Computed values

r²SCAN run on tungsten on top of amorphous alumina (remark: a learned potential made the glass; this method failed a lab check: effective work function on HfO₂) finished: effective work function = 4.02 eV
r²SCAN run on Nb3Ta on amorphous ZrO2 (remark: a learned potential made the glass; this method failed a lab check: effective work function on HfO₂) finished: effective work function = 3.926 eV
r²SCAN run on Sb₃Be on top of amorphous zirconia (remark: a learned potential made the glass; this method failed a lab check: effective work function on HfO₂) finished: effective work function = 4.044 eV
r²SCAN run on crystalline OsPt on top of amorphous alumina, with 2 O/nm² at the interface (remark: a learned potential made the glass; this method failed its lab check) finished: effective work function = 5.424 eV
r²SCAN run on CaIn on top of amorphous alumina (remark: a learned potential made the glass; this method failed a lab check: effective work function on HfO₂) finished: effective work function = 3.34 eV
r²SCAN run on InRu on top of amorphous hafnium silicate (remark: a learned potential made the glass; this method failed a lab check: effective work function on HfO₂) finished: effective work function = 4.172 eV
r²SCAN run on crystalline RuTa on top of amorphous hafnium oxide (remark: a learned potential made the glass; this method failed its lab check) finished: effective work function = 3.987 eV
r²SCAN run on largely disordered CdZn on top of amorphous hafnium oxide, with 7 O/nm² at the interface (remark: a learned potential made the glass; this method failed its lab check) finished: effective work function = 4.755 eV
r²SCAN run on crystalline Os₃Mo on top of amorphous alumina, with 4.5 O/nm² at the interface (remark: a learned potential made the glass; this method failed its lab check) finished: effective work function = 4.925 eV
r²SCAN run on PtTl on amorphous SiO2 (remark: a learned potential made the glass) finished: effective work function = 3.80 eV, work function of the parted electrode = 3.83 eV, unrelaxed work of separation = 0.068 J/m²
r²SCAN run on Al₃Pb on top of amorphous alumina (remark: a learned potential made the glass; this method failed a lab check: effective work function on HfO₂) finished: effective work function = 3.64 eV
r²SCAN run on crystalline HfNbN2 on amorphous Al2O3 (remark: a learned potential made the glass; this method failed its lab check) finished: effective work function = 4.916 eV
r²SCAN run on crystalline platinum on top of amorphous hafnium oxide, with 2 O/nm² at the interface (remark: a learned potential made the glass; this method failed its lab check) finished: effective work function = 5.837 eV
r²SCAN run on crystalline rhodium on top of amorphous hafnium silicate (remark: a learned potential made the glass; this method failed its lab check) finished: effective work function = 5.121 eV
r²SCAN run on crystalline Nb3ZrC4 on amorphous ZrO2 with 4.5 O/nm² between them (remark: a learned potential made the glass; this method failed its lab check) finished: effective work function = 3.655 eV
r²SCAN run on Bi₃Cd on top of amorphous alumina (remark: a learned potential made the glass; this method failed a lab check: effective work function on HfO₂) finished: effective work function = 4.302 eV